DFT results

[DFT-r2SCAN] NbW2Au in P4/nmm: net magnetic moment = 0.00 μB per formula unit